At the Boltzmann equation in r²SCAN level, ordered Ga0.25Al0.75As [P-43m] shows an off-diagonal fraction κOD/κL at room temperature (BTE, r2SCAN) of 1.00 %, an anisotropy factor κ_lat(max)/κ_lat(min) at room temperature from the BTE with the r2SCAN meta-GGA of 1.00, a minimum principal component of κph(300 K) from the BTE at the r²SCAN level of 48.48 W/m-K, an average phonon linewidth-to-frequency ratio at room temperature from the Boltzmann transport equation with r2SCAN of 0.30 % and an average lattice thermal conductivity at room temperature from the Boltzmann transport equation with r2SCAN of 48.48 W/m-K.